DFT results

At the DFT (r2SCAN) level, pyrite-type GeN2 shows a theoretical density of 6.53 g/cm^3, an energy relative to competing phases of 325 meV/atom and a cohesive energy E_c of 4.29 eV atom⁻¹.
According to OFR2, CrCo3 (space group P-6m2) has a theoretical density of 9.11 g/cm^3 and a DOS at the Fermi level of 1.11 per eV per atom.